Calculated properties

Compound  Symmetry  Method  Result
Sn$_{7}$Ge$_{9}$  No. 156  GFN1-xTB (tight binding)  cell volume 444.6 Å³; number of formula units Z 1; volume per atom 27.79 Å³
VFeSbO$_{6}$  No. 102  r2SCAN+U  cell volume 191.5 Å³; number of formula units Z 2; volume per atom 10.64 Å³
Ga$_{3}$Ru$_{8}$V$_{4}$Si  No. 47  MACE-MPA-0 (machine-learned potential)  cell volume (Z = 1) 216.7 Å³
Y$_{2}$La$_{3}$Cd  No. 123  DFT (r2SCAN)  cell volume 204.4 Å³; number of formula units Z 1
Au$_{3}$Zr$_{2}$  No. 129  DFT-PBEsol  cell volume 187.0 Å³; number of atoms in the cell 10; volume per atom 18.70 Å³
Ni$_{2}$Ir$_{2}$GeSi  No. 156  PET-OMat-S (machine-learned potential)  cell volume 78.39 Å³; number of formula units Z 1
Bi$_{2}$CaSO$_{3}$  No. 8  DFT (r2SCAN)  cell volume 297.8 Å³; number of atoms in the cell 14
RbBrF$_{2}$  No. 194  PBE0-1/3+SOC  cell volume (Z = 2) 221.1 Å³
CoPdGeSi  No. 6  DFT-PBEsol  cell volume (Z = 2) 108.8 Å³
Ni$_{3}$Pt  No. 47  DFT-PBE  cell volume 48.92 Å³; number of formula units Z 1
Bi$_{2}$YSbS$_{6}$  No. 8  vdW-DF-cx  cell volume (20 atoms) 506.7 Å³; volume per atom 25.34 Å³
Pb$_{5}$Se$_{2}$Te$_{3}$  No. 71  DFT-PBEsol  cell volume 628.1 Å³; number of formula units Z 2; volume per atom 31.41 Å³
ordered CaSe$_{0.5}$S$_{0.5}$  No. 166  r2SCAN+rVV10  cell volume (hexagonal axes, 24 atoms) 586.1 Å³; volume per atom 24.42 Å³
CoAgAl3  P3m1  DFT-PBEsol  cell volume 75.56 Å³; number of formula units Z 1; volume per atom 15.11 Å³
CrNbVO6  P-421m  r2SCAN+U  cell volume 189.4 Å³; number of formula units Z 2; volume per atom 10.52 Å³
CrRuO4  Cmmm  r2SCAN+U  cell volume 121.7 Å³; number of formula units Z 2; volume per atom 10.14 Å³
VHfSi$_{4}$  No. 38  SevenNet-0 (machine-learned potential)  cell volume (Z = 2) 177.1 Å³
demicheleite-(Br) (BiSBr)  Pnma  r2SCAN+D3(BJ)  cell volume 329.5 Å³; number of formula units Z 4
Nb$_{2}$SrPbO$_{6}$  No. 123  DFT-PBE  cell volume (10 atoms) 135.0 Å³
AuK$_{2}$Sb  No. 63  DFT (LDA)  cell volume 490.7 Å³; number of atoms in the cell 16
Bi$_{3}$SbS$_{3}$Te$_{3}$  No. 6  r2SCAN+D3(BJ)  cell volume 300.5 Å³; number of atoms in the cell 10; volume per atom 30.05 Å³
CaMgS2  P4/mmm  PET-OMAD-S (machine-learned potential)  cell volume (Z = 1) 80.31 Å³
Rb$_{4}$CsI$_{5}$  No. 71  DFT-PBEsol  cell volume 999.9 Å³; number of formula units Z 2
HfAl$_{2}$NiO$_{6}$  No. 146  r2SCAN+U  cell volume (hexagonal axes) 294.9 Å³; number of atoms in the cell 30